r2SCAN+U gives Ba2V2F11 [No. 145] a magnetization of 0.13 T. r2SCAN+U gives RbK2PuF6 [No. 14] a magnetization of 0.28 T. r2SCAN+rVV10 predicts that Rb2CeNp2S6 [No. 12] has a magnetization of 0.28 T. r2SCAN gives Na4Ce3NpS8 [R-3m] a magnetization of 0.21 T.